r²SCAN predicts that the Ni 2p core level of Ni4CaO8 (R-3m) (reference: NiAl, in space group 221) has an initial-state contribution to the core-level shift of 1.43 eV.